Computed values

With HSE06, we obtain for Cs1 F2 Np1 Se1 (Cmcm, #63) a computed gap of one spin of 3.21 eV.
Calculations on the cobalt iron selenide CoFeSe4 (P2/m, #10) with r2SCAN+rVV10 yield a mean Bader basin volume (Co) of 10.2 Å³, a mean Bader basin volume (Fe) of 10.3 Å³ and a mean Bader basin volume (Se) of 22.7 Å³.
With r2SCAN+rVV10, we obtain for Ba2CdAs2 (Cmc21) a shear modulus of 23.1 GPa, a Young's modulus of 58.1 GPa, a Poisson ratio of 0.26, a density of 5.53 g/cm³, a hydrostatic bulk modulus of 39.7 GPa and a universal anisotropy index of 0.45.
Calculations on the barium sulfide BaS (Pm-3m, #221) with r2SCAN+rVV10 yield an elastic constant (C11) of 129 GPa, an elastic constant (C12) of 13.8 GPa and an elastic constant (C44) of 15.2 GPa.
Calculations on Fe1 O1 S1 Sr1 (P21/m, #11) with r²SCAN yield an energy above hull of 220 meV/atom, a cohesive energy of 4.79 eV/atom and a density of 4.44 g/cm³.
Calculations on delafossite AgAlO2 (R-3m, #166) with SCAN (remark: doubtful) yield a hole mass (harmonic mean over directions) of 1.113 m_e.
Calculations on Sr2Mg6Au3 intermetallic (P-62m, #189) with r²SCAN yield a resistivity times mean free path along worst axis of 19.2 ×10⁻¹⁶ Ω m².
Calculations on AgMnAuO4 (Imma) with r2SCAN+U yield a mean Bader basin volume (Ag) of 19.5 Å³, a mean Bader basin volume (Mn) of 6.8 Å³, a mean Bader basin volume (Au) of 17.0 Å³ and a mean Bader basin volume (O) of 11.2 Å³.